Within PBEsol+DMFT at 600 K, paramagnetic, LiBa3RuNb4O15 (space group Pmc21) is found to have a mass renormalisation factor within DMFT of 1.71, a γ_DMFT per f.u. of 10.6 mJ/(mol K²), a largest equal-time local moment along one axis in DMFT of 1.39 μB, a maximum persistent local magnetic moment along one axis in the paramagnetic state (DMFT) of 0.45 μB and a gap in the paramagnetic DMFT spectral function of 0.0 eV.

AlTiN2 (space group R-3m) was studied in PBEsol+DMFT at 600 K, paramagnetic, where its mass renormalisation factor within DMFT equals 1.27, its γ_DMFT per f.u. equals 3.8 mJ/(mol K²), its instantaneous local moment from dynamical mean-field theory equals 1.436 μB, its DMFT persistent local moment equals 0.15 μB and its gap in the paramagnetic DMFT spectral function equals 0.0 eV.

Within r2SCAN+DMFT at 600 K, paramagnetic, cubic Nb₄O₁₂Sr₃ (space group Im3̄) is found to have a mass renormalisation factor within DMFT of 1.14, a γ_DMFT per f.u. of 11.4 mJ/(mol K²), a largest equal-time local moment along one axis in DMFT of 1.40 μB, a maximum persistent local magnetic moment along one axis in the paramagnetic state (DMFT) of 0.11 μB and a gap in the paramagnetic DMFT spectral function of 0.0 eV.